Calculated properties

Within DFT-r2SCAN, the (11-21) surface of GdRh3B2 (P6/mmm) (ending in half a plane of Rh over GdRh2B2) is found to have a direction-averaged surface stress (tensile positive) of 2.3 N/m.
Within DFT-r2SCAN, Bi₄TaO₈Cl (No. 123) is found to have a computed smallest valence-to-conduction band separation at the same k-point of 2.13 eV and a computed band-gap energy (incl. SOC) of 1.56 eV.
AgCuTiTe₃ (No. 12) was studied in r²SCAN + SOC (remark: The undoped crystal's own electrons and holes change the coefficient by 10 μV/K or more up to 10¹⁹ per cm³ at 300 K, up to 10²⁰ at 600 K and up to 10²⁰ at 900 K, and the second set's often at heavier doping and lower temperature too. Those values hang on the gap, and on giving electrons and holes the same relaxation time. r2SCAN usually makes a gap too narrow. HSE06 gives these bands a gap of 0.46 eV), where its undoped Seebeck coefficient at 300 K in the density-of-states scattering model equals 134 uV/K, its undoped Seebeck coefficient at 600 K in the density-of-states scattering model equals 57 uV/K and its undoped Seebeck coefficient at 900 K in the density-of-states scattering model equals 33 uV/K.
Within r²SCAN+U+rVV10, (NH₄)₂MoCl₆ (No. 12) is found to have a computed band-gap energy of 1.22 eV.
Within r²SCAN+rVV10 with HSE06 band edges, Hg on Se's site in MgHgSe2 (P3m1) (site 1b at 1/3 2/3 0.11, in the growth that favours it most) (remark: further charges may be stable) is found to have a defect formation energy at mid-gap of 2.13 eV.
Within r²SCAN+rVV10, PbTcCl₆ (No. 12) is found to have a formation energy per atom of -1.15 eV/atom.
In₂AlP₂Sb (No. 8) was studied in PET-OMat-S (machine-learned potential), where its lowest q = 0 optical phonon frequency ν_opt (minus sign if imaginary) equals 51.71 cm-1, its average lattice thermal conductivity at 300 K equals 11.53 W/(m K) and its κl,avg (300 K, no isotope scattering) equals 11.59 W/(m K).
Within DFT-r2SCAN, Ta₂NbGa (No. 123) is found to have an incompressibility of 187 GPa.
Y₂IrPd₃Ga₄ (No. 115) was studied in DFT-r2SCAN, where its Y 4d orbital occupancy per atom equals 1.8, its Y 4d-band center vs. EF (occupied states) equals -2.55 eV, its Ir 5d orbital occupancy per atom equals 8.1, its Ir 5d-band center vs. EF (occupied states) equals -2.76 eV, its Pd 4d orbital occupancy per atom equals 9.2 and its Pd 4d-band center vs. EF (occupied states) equals -3.74 eV.
RuIr₃ (No. 194) was studied in MS0, where its density of states N(E) averaged over approximately EF ± 0.4 eV equals 1.066 states/eV per atom.
NiPdGe2 (Pmc21) was studied in DFT-r2SCAN, where its formation energy per atom equals -0.33 eV/atom.
Within r²SCAN+rVV10, La₄GeBi₂ (No. 122) is found to have an elastic stiffness C11 of 108 GPa, an elastic stiffness C12 of 35.1 GPa, an elastic stiffness C13 of 20.6 GPa, an elastic stiffness C33 of 88.1 GPa, an elastic stiffness C44 of 21.5 GPa and an elastic stiffness C66 of 27.5 GPa.
NiIn3V4O16 (P-1) was studied in r²SCAN+U, where its crystal density equals 4.61 g cm⁻³ and its E_hull (compound itself excluded from the hull) equals 42 meV/atom.
Within r²SCAN+rVV10, (H₃O)In(HPO₃)₂ (No. 186) is found to have a computed band-gap energy of 4.74 eV.
LiSAF (LiSAF) was studied in DFT-r2SCAN, where its magnitude of e²qQ/h at the Sr site equals 32.6 MHz, its highest ν_NQR(Sr) equals 5.43 MHz, its zz component of the Al electric-field-gradient tensor in its principal axis system equals 0.008 ×10²¹ V/m², its η of the EFG at Al equals 0.00, its magnitude of e²qQ/h at the Al site equals 0.028 MHz and its highest ν_NQR(Al) equals 0.008 MHz.
Ba2CoN (I4/mcm) was studied in DFT-r2SCAN, where its crystal density equals 5.07 g cm⁻³, its E_hull (compound itself excluded from the hull) equals 25 meV/atom, its cohesive energy equals 3.81 eV/atom and its DOS at the Fermi level equals 0.82 per eV per atom.